La8Sb5Te [I-4]
functional: r2SCAN+rVV10
unit cell volume (Z = 2): 900.8 Å³
volume per atom: 32.17 Å³

tetragonal In$_3$PTe$_2$ [I4/mmm, #139]
functional: DFT (PBEsol)
unit cell volume: 312.7 Å³
number of atoms in the cell: 12

orthorhombic NbV$_2$Pd$_5$Ni$_4$ [Pmmn, #59]
functional: DFT (PBE)
cell volume (24 atoms): 327.1 Å³
volume per atom: 13.63 Å³

stannite copper cadmium tin sulfide [I$\bar{4}$2m, #121]
functional: DFT (r2SCAN)
conventional cell volume (Z = 2): 339.1 Å³
volume per atom: 21.19 Å³

zinc-blende beryllium selenide
functional: GFN1-xTB (tight binding)
cell volume: 136.1 Å³
number of atoms in the cell: 8

cubic Ba$_2$CeSnO$_6$ [Fm$\bar{3}$m, #225]
functional: CHGNet 0.3.0+D3(BJ) (machine-learned potential)
volume of the conventional unit cell (Z = 4): 638.6 Å³
volume per atom: 15.97 Å³

A15 Nb3Pt [Pm-3n]
functional: rSCAN
cell volume V (8 atoms): 137.8 Å³

monoclinic Ba$_3$Ag$_3$AuIn$_2$ [Cm, #8]
functional: DFT (r2SCAN)
volume of the conventional unit cell: 545.0 Å³
number of atoms in the cell: 18